Computed values

[SCAN] trigonal Al2NP (P3m1): conventional cell volume (Z = 1) = 59.51 Å³
[PET-OMAD-S (machine-learned potential)] Nb3Se (Pm-3n): conventional cell volume (Z = 2) = 133.0 Å³
[PBEsol] TiVC2 (P4/mmm): conventional cell volume (4 atoms) = 37.08 Å³
[r²SCAN+U] triclinic W4O5(PO4)4 (P1): conventional cell volume = 772.0 Å³, number of atoms in the cell = 58, volume per atom = 13.31 Å³
[r²SCAN0] monoclinic Cs15AgCa16I16Br32 (Cm): conventional cell volume = 6296 Å³, number of atoms in the cell = 160
[PBEsol] hexagonal Mo3GaC2 (P63/mmc): conventional cell volume (12 atoms) = 145.9 Å³
[HSE06] orthorhombic Rb2ZnSe2 (Ibam): conventional cell volume = 656.2 Å³, number of formula units Z = 4
[PET-OMat-S (machine-learned potential)] tetragonal LuZnNO (P4/mmm): conventional cell volume (4 atoms) = 48.47 Å³, volume per atom = 12.12 Å³
[r²SCAN+rVV10] orthorhombic perovskite NaOsO3: conventional cell volume (20 atoms) = 213.8 Å³
[r²SCAN+U] orthorhombic CrVO4 (Pna21): conventional cell volume (24 atoms) = 233.8 Å³
[r2SCAN] tetragonal Fe10Al (I4/mmm): conventional cell volume = 261.8 Å³, number of atoms in the cell = 22
[PBEsol] hexagonal Ca2SeTe (P-6m2): conventional cell volume = 139.6 Å³, number of formula units Z = 1, volume per atom = 34.89 Å³